According to DFT-HSE06, NH₄Cl·NH₃ (space group Pca2₁, No. 29) has a calculated smallest direct gap of 6.26 eV and a calculated band gap with SOC of 6.23 eV.

At the DFT-PBEsol level, O₆PbSc₂Sn (space group R3, No. 146) shows a harmonic mean of the directional hole effective masses of 2.603 mₑ, a Hill-averaged shear modulus GH of 59.31 GPa, an E_Hill of 156.8 GPa, a single-crystal elastic constant C11 of 255.0 GPa and a single-crystal elastic constant C12 of 128.8 GPa.

According to DFT-r2SCAN, AmMgO₆Si₂ (space group C2/c, No. 15) has an Am spin moment magnitude (with SOC) of 6.13 μB.

At the DFT-r2SCAN level, HoInPt (space group P-62m, No. 189) shows a worst-axis ρ0λ of 23.2 ×10⁻¹⁶ Ω m².

According to DFT-r2SCAN, Hf₂N₄SrZn (space group Cmcm, No. 63) has a static relative permittivity of 72.

At the r²SCAN+U level, CoO₁₂Rb₂Te₂W (space group C2/m, No. 12) shows a shear modulus of 91 GPa and a Young's modulus of 220 GPa.

According to PET-OMat-S (machine-learned potential), LaNi (space group C2/m, No. 12) has a largest normal-mode wavenumber at the simulation cell's Brillouin-zone center of 249.4 cm⁻¹.

According to DFT-r2SCAN, YMnAl (space group Imma) has a shear modulus of 51.5 GPa and a Young's modulus of 124 GPa.

At the DFT-r2SCAN level, Mg₃Pd₇ (space group C2/m, No. 12) shows a density of states at the Fermi level of 0.59 per eV per atom.

According to r²SCAN+rVV10, C₁₂H₁₁ClN₂O (space group P2₁, No. 4) has an electric field gradient Vzz at O of -12.9 ×10²¹ V/m², an electric field gradient asymmetry η at the oxygen nucleus of 0.79, an absolute value of the nuclear quadrupole coupling constant of oxygen of 7.99 MHz, a highest ν_NQR(O) of 2.19 MHz, an electric field gradient Vzz at Cl of 34.7 ×10²¹ V/m² and an electric field gradient asymmetry η at the chlorine nucleus of 0.17.

According to r²SCAN+rVV10 shifted to the HSE06 gap, Cl₆Cs₃InK₂ (space group C2/m, No. 12) has an E_onset (direct absorption, α = 1/μm) of 4.30 eV, a calculated E_onset − Eg of 0.20 eV, an E_onset (direct absorption, α = 10/μm) of 4.65 eV, a direct absorption coefficient at 589 nm of 0.00 per μm and an ideal solar cell efficiency for a 0.5 μm thick absorber with direct absorption only of 0.0 %.

At the DFT (LDA) level, VSnNbS6 (space group R3) (remark: doubtful: the gap is so narrow that the bands may be crossed or inverted) shows a calculated Eg^dir of 0.217 eV.

According to r²SCAN+rVV10 with HSE06 band edges, Fm-3m Cu(111) on Pmn21 Ag3PS4(100) (remark: this method failed a lab check: a barrier's change between two metals on one substrate) has an electron injection barrier of 0.693 eV and a hole injection barrier of 1.60 eV.

According to DFT-r2SCAN, CoIrTe6 (space group R-3) has an ε″ (interband, 0.5 eV) of 65, an ε″ (interband, 0.75 eV) of 39, an ε″ (interband, 1 eV) of 33, an ε″ (interband, 1.25 eV) of 33, an ε″ (interband, 1.5 eV) of 28 and an ε″ (interband, 2 eV) of 29.

At the DFT-r2SCAN level, Al₃Ga₅O₁₄Pd (space group Cm, No. 8) shows a B0 of 176 GPa.

According to DFT-HSE06, SeTeZr₂ (space group Pmc2₁, No. 26) (superlattice period 1 + 1) has a calculated bandgap of 0.0 eV.

According to DFT-r2SCAN, the (001) facet of O₆RhSrY₂ (space group P2₁/c, No. 14) (outermost layer YO, subsurface YO and, on the other side, outermost layer O, subsurface O and SrRh) has a mean E_surf of 1.17 J/m^2 and a mean surface stress (fxx + fyy)/2 (tension positive) of 0.0 N/m.

At the DFT-r2SCAN level, GeMg₃N₄Sr (space group I4₁/a, No. 88) shows an absolute value of the nuclear quadrupole coupling constant of germanium of 20.6 MHz and a highest ν_NQR(Ge) of 3.40 MHz.

According to r²SCAN shifted to the HSE06 gap, F₄LiTlZn (space group P2₁/m, No. 11) has a real part of the refractive index at 589 nm with the electric field 30° off the a axis of 1.68, an index of refraction along b at a wavelength of 589 nm of 1.70 and a refractive index (589 nm, 41° from c) of 1.71.

At the DFT-r2SCAN level, Cu₂Pa₃Si₄ (space group C2/m, No. 12) shows a plasma frequency ωp of 1.99 eV, a Fermi-surface rms average of vF of 1.89 ×10⁵ m/s, a figure of merit ρ0λ of 26.1 ×10⁻¹⁶ Ω m², a minimum unscreened plasma frequency of 1.66 eV, a maximum plasma frequency of 2.29 eV and a ρ × λ (best axis) of 20.9 ×10⁻¹⁶ Ω m².

According to DFT-r2SCAN, Mn₂RhSc₃Si₃ (space group Amm2, No. 38) has a formation energy of -0.8 eV atom⁻¹.

According to r²SCAN+rVV10, Rb2TlAlCl6 (space group P21/c) has an energy above the hull (EAH) of 33 meV atom⁻¹, a cohesive energy per atom of 3.49 eV atom⁻¹, a crystal density of 3.52 g/cm3 and a formation energy E_f calculated with spin–orbit coupling (SOC) of -1.911 eV atom⁻¹.

At the r²SCAN+rVV10 level, Sc4PI5 (space group C2/m) shows an electric field gradient Vzz at P of -1.50 ×10²¹ V/m² and an electric field gradient asymmetry η at the phosphorus nucleus of 0.38.

According to r²SCAN+U, F₆FeTl₂ (space group P-1, No. 2) has an electric field gradient Vzz at Fe of 1.90 ×10²¹ V/m² and an electric field gradient asymmetry η at the iron nucleus of 0.79.